Computed values

formula & symmetry & method & result \\
\hline
Li4Ce3USe8 & R-3m, rhombohedral & r2SCAN & cell volume (hexagonal axes, 48 atoms) 1214 Å³ \\
Li$_{6}$Zn$_{5}$Si$_{2}$ & R3m & r²SCAN+rVV10 & cell volume (hexagonal axes, 39 atoms) 524.5 Å³ \\
MnP-type NiSi & Pnma & r²SCAN-L & cell volume 96.96 Å³; number of atoms in the cell 8 \\
CoNiTi2O6 & R3 & PET-OMat-S (machine-learned potential) & cell volume (hexagonal axes, Z = 3) 313.9 Å³ \\
ammonium chloride phase III & - & r²SCAN+D4 & cell volume (Z = 1) 55.32 Å³ \\
Ho$_{6}$BiSbO$_{6}$ & Cm & r2SCAN & cell volume 510.4 Å³; number of atoms in the cell 28 \\
In5P4As & R-3m & GFN1-xTB (tight binding) & cell volume (hexagonal axes) 596.0 Å³; number of formula units Z 3 \\
HfAuAgZn & F-43m & SCAN & cell volume 268.8 Å³; number of formula units Z 4 \\
Ca$_{4}$RuO$_{6}$ & R-3c & PBEsol & cell volume (hexagonal axes) 823.6 Å³; number of atoms in the cell 66 \\
RaCoCrO$_{4}$ & Cc & r2SCAN & cell volume (Z = 4) 455.6 Å³ \\
CdHgP$_{4}$ & F222 & PBEsol & cell volume 523.0 Å³; number of formula units Z 4 \\
HfZr$_{2}$Al & I4/mmm & PBEsol & cell volume 162.1 Å³; number of formula units Z 2 \\